First-principles data

With r2SCAN, we obtain for Sr<sub>3</sub>Ni<sub>2</sub>Al<sub>7</sub> in R-3m an E<sub>hull</sub> of 89 meV per atom, a cohesive energy (E<sub>coh</sub>) of 3.66 eV per atom, a density of states at the Fermi level of 0.52 per eV per atom, a Sommerfeld parameter γ from the bare DOS at E<sub>F</sub> of 14.9 mJ/(mol K²) and a density of 3.87 g cm⁻³.

Calculations on Ba<sub>5</sub>PdAg in P2<sub>1</sub>/m with r2SCAN yield an E<sub>hull</sub> of 36 meV per atom, a cohesive energy (E<sub>coh</sub>) of 2.69 eV per atom, a density of states at the Fermi level of 0.61 per eV per atom, a Sommerfeld parameter γ from the bare DOS at E<sub>F</sub> of 10.15 mJ/(mol K²) and a density of 4.41 g cm⁻³.

With r2SCAN+rVV10, we obtain for Ti<sub>2</sub>NbTe<sub>6</sub> in C2/m an E<sub>hull</sub> of 27 meV per atom, a cohesive energy (E<sub>coh</sub>) of 4.22 eV per atom, a density of states at the Fermi level of 0.42 per eV per atom, a Sommerfeld parameter γ from the bare DOS at E<sub>F</sub> of 8.91 mJ/(mol K²), a density of 6.28 g cm⁻³ and a formation energy with SOC of -0.704 eV per atom.

With r2SCAN+rVV10, we obtain for CuMgIn<sub>2</sub>Te<sub>4</sub> in I-42m an E<sub>hull</sub> of 119 meV per atom, a cohesive energy (E<sub>coh</sub>) of 3.07 eV per atom, a density of states at the Fermi level of 0.37 per eV per atom, a Sommerfeld parameter γ from the bare DOS at E<sub>F</sub> of 6.88 mJ/(mol K²), a density of 5.17 g cm⁻³ and a formation energy with SOC of -0.409 eV per atom.

Calculations on Pa5S6 in C2/m with r2SCAN yield an E<sub>hull</sub> of 9 meV per atom, a cohesive energy (E<sub>coh</sub>) of 6.31 eV per atom, a density of states at the Fermi level of 1.05 per eV per atom, a Sommerfeld parameter γ from the bare DOS at E<sub>F</sub> of 27.1 mJ/(mol K²), a density of 9.13 g cm⁻³ and a formation energy with SOC of -1.823 eV per atom.

Calculations on Lu<sub>3</sub>Ru<sub>2</sub>Pd in P4/mmm with r2SCAN yield an E<sub>hull</sub> of 0.0 meV per atom, a cohesive energy (E<sub>coh</sub>) of 5.64 eV per atom, a density of states at the Fermi level of 0.35 per eV per atom, a Sommerfeld parameter γ from the bare DOS at E<sub>F</sub> of 4.98 mJ/(mol K²) and a density of 12.35 g cm⁻³.

Calculations on La<sub>5</sub>YSn<sub>3</sub> in P6<sub>3</sub>/mcm with r2SCAN yield an E<sub>hull</sub> of 59 meV per atom, a cohesive energy (E<sub>coh</sub>) of 4.42 eV per atom, a density of states at the Fermi level of 0.67 per eV per atom, a Sommerfeld parameter γ from the bare DOS at E<sub>F</sub> of 14.31 mJ/(mol K²), a density of 6.58 g cm⁻³ and a formation energy with SOC of -0.697 eV per atom.

Calculations on Ca2Mg3Pd2 in C2/m with r2SCAN yield an E<sub>hull</sub> of 8 meV per atom, a cohesive energy (E<sub>coh</sub>) of 3.02 eV per atom, a density of states at the Fermi level of 0.49 per eV per atom, a Sommerfeld parameter γ from the bare DOS at E<sub>F</sub> of 8.12 mJ/(mol K²) and a density of 3.81 g cm⁻³.

With r2SCAN, we obtain for Ba<sub>2</sub>EuO<sub>4</sub> in I4/mmm an E<sub>hull</sub> of 16 meV per atom, a cohesive energy (E<sub>coh</sub>) of 5.26 eV per atom, a density of states at the Fermi level of 0.15 per eV per atom, a Sommerfeld parameter γ from the bare DOS at E<sub>F</sub> of 2.52 mJ/(mol K²) and a density of 6.32 g cm⁻³.

Calculations on LaIrSn<sub>2</sub> in Immm with r2SCAN yield an E<sub>hull</sub> of 0.0 meV per atom, a cohesive energy (E<sub>coh</sub>) of 5.18 eV per atom, a density of states at the Fermi level of 0.38 per eV per atom, a Sommerfeld parameter γ from the bare DOS at E<sub>F</sub> of 3.60 mJ/(mol K²), a density of 9.63 g cm⁻³ and a formation energy with SOC of -0.777 eV per atom.

With r2SCAN, we obtain for PdPt<sub>2</sub>Sn<sub>4</sub> in C2/m an E<sub>hull</sub> of 41 meV per atom, a cohesive energy (E<sub>coh</sub>) of 4.54 eV per atom, a density of states at the Fermi level of 0.38 per eV per atom, a Sommerfeld parameter γ from the bare DOS at E<sub>F</sub> of 6.30 mJ/(mol K²), a density of 10.69 g cm⁻³ and a formation energy with SOC of -0.444 eV per atom.

Calculations on Sc3PdGa5 in P-62m with r2SCAN yield an E<sub>hull</sub> of 0.0 meV per atom, a cohesive energy (E<sub>coh</sub>) of 4.17 eV per atom, a density of states at the Fermi level of 0.26 per eV per atom, a Sommerfeld parameter γ from the bare DOS at E<sub>F</sub> of 5.58 mJ/(mol K²) and a density of 6.27 g cm⁻³.

Calculations on hexagonal CuPd₃SrB in P6/mmm with r2SCAN yield an E<sub>hull</sub> of 0.0 meV per atom, a cohesive energy (E<sub>coh</sub>) of 4.52 eV per atom, a density of states at the Fermi level of 0.23 per eV per atom, a Sommerfeld parameter γ from the bare DOS at E<sub>F</sub> of 3.24 mJ/(mol K²) and a density of 8.30 g cm⁻³.

Calculations on PdVS<sub>2</sub> in Ibam with r2SCAN+rVV10 yield an E<sub>hull</sub> of 156 meV per atom, a cohesive energy (E<sub>coh</sub>) of 4.66 eV per atom, a density of states at the Fermi level of 0.016 per eV per atom, a Sommerfeld parameter γ from the bare DOS at E<sub>F</sub> of 0.16 mJ/(mol K²) and a density of 4.78 g cm⁻³.

Calculations on YRhBN in P4/nmm with r2SCAN yield an E<sub>hull</sub> of 0.0 meV per atom, a cohesive energy (E<sub>coh</sub>) of 6.43 eV per atom, a density of states at the Fermi level of 0.27 per eV per atom, a Sommerfeld parameter γ from the bare DOS at E<sub>F</sub> of 2.52 mJ/(mol K²) and a density of 7.10 g cm⁻³.

Calculations on V2CoRh in P4/mmm with r2SCAN yield an E<sub>hull</sub> of 87 meV per atom, a cohesive energy (E<sub>coh</sub>) of 5.09 eV per atom, a density of states at the Fermi level of 1.01 per eV per atom, a Sommerfeld parameter γ from the bare DOS at E<sub>F</sub> of 9.52 mJ/(mol K²) and a density of 8.70 g cm⁻³.

Calculations on La<sub>4</sub>P<sub>2</sub>TeS in P2/m with r2SCAN+rVV10 yield an E<sub>hull</sub> of 35 meV per atom, a cohesive energy (E<sub>coh</sub>) of 5.72 eV per atom, a density of states at the Fermi level of 0.41 per eV per atom, a Sommerfeld parameter γ from the bare DOS at E<sub>F</sub> of 7.68 mJ/(mol K²), a density of 5.65 g cm⁻³ and a formation energy with SOC of -2.021 eV per atom.

Calculations on Zr<sub>2</sub>Fe<sub>12</sub>As<sub>7</sub> in Pm with r2SCAN yield an E<sub>hull</sub> of 76 meV per atom, a cohesive energy (E<sub>coh</sub>) of 4.40 eV per atom, a density of states at the Fermi level of 0.44 per eV per atom, a Sommerfeld parameter γ from the bare DOS at E<sub>F</sub> of 21.6 mJ/(mol K²) and a density of 7.65 g cm⁻³.

With r2SCAN, we obtain for Mg<sub>2</sub>HfNi<sub>9</sub> in R-3m an E<sub>hull</sub> of 31 meV per atom, a cohesive energy (E<sub>coh</sub>) of 4.52 eV per atom, a density of states at the Fermi level of 0.74 per eV per atom, a Sommerfeld parameter γ from the bare DOS at E<sub>F</sub> of 20.9 mJ/(mol K²), a density of 8.34 g cm⁻³ and a formation energy with SOC of -0.218 eV per atom.

With r2SCAN, we obtain for Ta<sub>12</sub>V in R-3m an E<sub>hull</sub> of 101 meV per atom, a cohesive energy (E<sub>coh</sub>) of 7.63 eV per atom, a density of states at the Fermi level of 0.75 per eV per atom, a Sommerfeld parameter γ from the bare DOS at E<sub>F</sub> of 23.0 mJ/(mol K²), a density of 15.63 g cm⁻³ and a formation energy with SOC of 0.072 eV per atom.

Calculations on HfCoPt6 in P4/mmm with r2SCAN yield an E<sub>hull</sub> of 9 meV per atom, a cohesive energy (E<sub>coh</sub>) of 6.28 eV per atom, a density of states at the Fermi level of 0.74 per eV per atom, a Sommerfeld parameter γ from the bare DOS at E<sub>F</sub> of 14.00 mJ/(mol K²), a density of 19.04 g cm⁻³ and a formation energy with SOC of -0.611 eV per atom.

Calculations on CuPtCl<sub>5</sub> in C2/c with r2SCAN+U+rVV10 yield an E<sub>hull</sub> of 66 meV per atom, a density of states at the Fermi level of 0.23 per eV per atom, a Sommerfeld parameter γ from the bare DOS at E<sub>F</sub> of 3.85 mJ/(mol K²), a density of 4.47 g cm⁻³ and a formation energy with SOC of -0.587 eV per atom.

Calculations on Fe<sub>2</sub>IrGe in F-43m with r2SCAN yield an E<sub>hull</sub> of 63 meV per atom, a cohesive energy (E<sub>coh</sub>) of 5.23 eV per atom, a density of states at the Fermi level of 0.54 per eV per atom, a Sommerfeld parameter γ from the bare DOS at E<sub>F</sub> of 5.12 mJ/(mol K²), a density of 12.09 g cm⁻³ and a formation energy with SOC of -0.135 eV per atom.

Calculations on TaFeRuGe in F-43m with r2SCAN yield an E<sub>hull</sub> of 102 meV per atom, a cohesive energy (E<sub>coh</sub>) of 5.94 eV per atom, a density of states at the Fermi level of 0.30 per eV per atom, a Sommerfeld parameter γ from the bare DOS at E<sub>F</sub> of 2.80 mJ/(mol K²), a density of 12.15 g cm⁻³ and a formation energy with SOC of -0.247 eV per atom.